Simulation summary

NiRu3Sb8 [P2/m] / r²SCAN / DOS at EF with SOC: 0.28 per eV per atom
ordered La4Sb1.5P1.5 [C2] / r2SCAN+rVV10 / DOS at EF with SOC: 0.83 per eV per atom
Cl8TlV2 [C2/m] / r2SCAN+U+rVV10 / DOS at EF with SOC: 0.46 per eV per atom
Ge4La2PtRh3 [P-4m2] / r²SCAN / DOS at EF with SOC: 0.53 per eV per atom
Zr2NiIr3Si4 [P-4m2] / r²SCAN / DOS at EF with SOC: 0.47 per eV per atom / cohesive energy per atom with spin-orbit coupling (SOC): 6.28 eV per atom
Cu3La2Pt [Pmm2] / r²SCAN / DOS at EF with SOC: 0.71 per eV per atom / cohesive energy per atom with spin-orbit coupling (SOC): 4.59 eV per atom
Ac2I2S [R-3m] / r2SCAN+rVV10 / DOS at EF with SOC: 0.26 per eV per atom
In6IrRh5 [P2/m] / r²SCAN / DOS at EF with SOC: 0.33 per eV per atom
Au6SiSr [R-3m] / r²SCAN / DOS at EF with SOC: 0.40 per eV per atom
Ti3Te [Pm-3n] / r²SCAN / DOS at EF with SOC: 1.19 per eV per atom
As2BiPZr4 [P-6m2] / r²SCAN / DOS at EF with SOC: 0.26 per eV per atom
AlLa2Sn2 [Immm] / r²SCAN / DOS at EF with SOC: 0.39 per eV per atom
La8P3Te3S [R-3m] / r2SCAN+rVV10 / DOS at EF with SOC: 0.47 per eV per atom
BaCuTe3V [Cmcm] / r2SCAN+rVV10 / DOS at EF with SOC: 0.53 per eV per atom
Cr4HfSc [F222] / r²SCAN / DOS at EF with SOC: 1.02 per eV per atom / cohesive energy per atom with spin-orbit coupling (SOC): 3.84 eV per atom
Mg2Pd5Pt5 [C2/m] / r²SCAN / DOS at EF with SOC: 0.95 per eV per atom
HfNb2Pd [P4mm] / r²SCAN / DOS at EF with SOC: 0.78 per eV per atom
Cs2LiTlBi2 [Ibam] / r2SCAN+rVV10 / DOS at EF with SOC: 0.26 per eV per atom
AuMo4Ta5 [P4/mmm] / r²SCAN / DOS at EF with SOC: 0.84 per eV per atom
BaBi2Sn2 [I4/mmm] / r2SCAN+rVV10 / DOS at EF with SOC: 0.44 per eV per atom
Ge4La2MgPt3 [P-4m2] / r²SCAN / DOS at EF with SOC: 0.39 per eV per atom
CoSc6Sn2 [P-62m] / r²SCAN / DOS at EF with SOC: 0.77 per eV per atom
antiperovskite CSc3Tl / r²SCAN / DOS at EF with SOC: 0.07 per eV per atom
Ag2Ba3O9Pu [P-3m1] / r²SCAN / DOS at EF with SOC: 0.15 per eV per atom
GaLa2Pt3 [Fmmm] / r²SCAN / DOS at EF with SOC: 0.57 per eV per atom
LaMnOTe2 [C2/m] / r²SCAN / DOS at EF with SOC: 0.22 per eV per atom
LaS4Sn2 [Cmcm] / r2SCAN+rVV10 / DOS at EF with SOC: 0.43 per eV per atom
Ni2Pt8Zn [C2/m] / r²SCAN / DOS at EF with SOC: 0.86 per eV per atom / cohesive energy per atom with spin-orbit coupling (SOC): 4.87 eV per atom
AuGaSn3 [C2/c] / r²SCAN / DOS at EF with SOC: 0.40 per eV per atom
Sc3Hf2Cu3 [Immm] / r²SCAN / DOS at EF with SOC: 0.91 per eV per atom / cohesive energy per atom with spin-orbit coupling (SOC): 4.62 eV per atom
ThRuIn [C2/m] / r²SCAN / DOS at EF with SOC: 0.40 per eV per atom
Ga2KPb2Rb [P4mm] / r²SCAN / DOS at EF with SOC: 0.14 per eV per atom